Calculated properties

crystal; symmetry; case; theory; remark; result
Hg₃SSe₂; Cc, monoclinic; holes; r²SCAN with spin–orbit coupling; The undoped crystal's own electrons and holes change the coefficient by 10 μV/K or more up to 10¹⁹ per cm³ at 300 K, up to 10²⁰ at 600 K and up to 10²⁰ at 900 K, and the second set's often at heavier doping and lower temperature too. Those values, of which some even have their sign reversed, hang on the gap, and on giving electrons and holes the same relaxation time. r2SCAN can close a real gap. HSE06 gives these bands no gap; "peak relaxation-time-normalized power factor at 300 K 10 ×10¹⁰ W/(m K² s); peak relaxation-time-normalized power factor at 600 K 32 ×10¹⁰ W/(m K² s); peak relaxation-time-normalized power factor at 900 K 52 ×10¹⁰ W/(m K² s)"
antimony(III) telluride; P-3m1, trigonal; holes; HSE06 with spin–orbit coupling; -; peak relaxation-time-normalized power factor at 300 K 13 ×10¹⁰ W/(m K² s)
NiPTa₂; P2₁/m, monoclinic; -; r2SCAN; -; "mean Ta Bader volume 14.1 Å3; mean Ni Bader volume 13.0 Å3; mean P Bader volume 15.8 Å3"
FeKNa₂O₃; Pnma, orthorhombic; -; r²SCAN+U shifted to the HSE06 gap; -; "refractive index along the a axis at 589 nm 1.77; index of refraction along b at a wavelength of 589 nm 1.80; index of refraction for c-polarized light (589 nm) 1.81"
SrLaAlS4; P21/m; holes; r²SCAN with spin–orbit coupling; -; "peak relaxation-time-normalized power factor at 300 K 11 ×10¹⁰ W/(m K² s); peak relaxation-time-normalized power factor at 600 K 21 ×10¹⁰ W/(m K² s); peak relaxation-time-normalized power factor at 900 K 29 ×10¹⁰ W/(m K² s)"
Cu₆MnSe₈Ta; F-43m, cubic; -; HSE06; -; formation energy per atom -0.48 eV/atom
AsRh₆Si₃Sr; P-6m2, hexagonal; -; r2SCAN; -; "unscreened Drude plasma energy 3.34 eV; lowest plasmon energy 18.58 eV; solar absorptance α_s (opaque) 47 %; daylight transmission at 10 nm thickness 21 %; bandwidth of hyperbolic dispersion 0.00 eV; average interband ε₂ between 800 and 2500 nm 27"
a-Ge₃₆Se₃₆Te₂₈; -; -; r²SCAN+rVV10; a learned potential made the glass; "harmonic heat capacity at 100 K 0.199 J g⁻¹ K⁻¹; harmonic heat capacity at 150 K 0.234 J g⁻¹ K⁻¹; harmonic heat capacity at 200 K 0.250 J g⁻¹ K⁻¹; harmonic heat capacity at 250 K 0.259 J g⁻¹ K⁻¹; harmonic heat capacity at 300 K 0.264 J g⁻¹ K⁻¹; harmonic heat capacity at 400 K 0.269 J g⁻¹ K⁻¹"
Ag₆FSe₂; C2/m, monoclinic; -; r2SCAN; -; density of electronic states at ε_F 0.15 per eV per atom
Co₇₃Ta₁₂Si₉P₆ metallic glass; -; -; r2SCAN; a learned potential made the glass; "volumetric mass density 9.825 g cm⁻³; mean number of nearest neighbours 12.295; mean bond length ⟨d⟩ 2.548 Å; formation energy per atom -0.089 eV/atom"
AmFr₂O₃; Cmc2₁, orthorhombic; -; HSE06; -; calculated E_g 2.05 eV
B₂NiW₂; Immm, orthorhombic; sulfur incorporated on the boron sublattice (S_B), site fraction 1/14; SOGGA11; doubtful: it includes the strain energy of another functional's geometry; substitution energy E_sub 2.89 eV
GaLaPd₂; R-3m, rhombohedral; -; r2SCAN; metallic, and in good metals electrons carry most of the heat; "Wiedemann–Franz electronic thermal conductivity at 300 K 36 W/m-K; ratio of bulk to shear moduli (K/G) 3.13; longitudinal sound velocity v_L 3.93 km s⁻¹; transverse sound velocity 1.86 km s⁻¹; average sound velocity 2.10 km s⁻¹; Debye temperature 227 K; κ_min 0.56 W/m-K"
alpha-quartz SiO2; P3221; As on Si's site next to a vacancy of Si; HSE06; "As_Si–v_Si(-1) has rearranged away from the named sites; the host may rearrange around As_Si–v_Si(-1)"; "transition level ε(0/1-) measured from the VBM 3.27 eV; transition level ε(0/1-) measured down from the CBM 4.51 eV"
ClH₅Rb₆; C2/m, monoclinic; -; r²SCAN+rVV10; -; "phonon free energy F_ph(50 K) 50 meV atom⁻¹; phonon free energy F_ph(100 K) 43 meV atom⁻¹; phonon free energy F_ph(200 K) 21 meV atom⁻¹; phonon free energy F_ph(298 K) -10 meV atom⁻¹; phonon free energy F_ph(600 K) -143 meV atom⁻¹; phonon free energy F_ph(1000 K) -376 meV atom⁻¹"
ScAu4; I4/m; +0.8% uniaxial strain along [110]; r2SCAN; -; lowest zone-centre optic mode frequency (negative when imaginary) 70.32 cm⁻¹